Computed values

At the r2SCAN meta-GGA level, CsAuMgTe2 [Cmme] (-1.5% biaxial strain in the (010) plane) (remark: without LO-TO splitting) shows a highest phonon wavenumber at q = 0 (without LO–TO splitting) of 290 cm-1. At the r2SCAN meta-GGA level, Y(HSO4)3·H2O [P-1] shows a bulk modulus B of 26 GPa.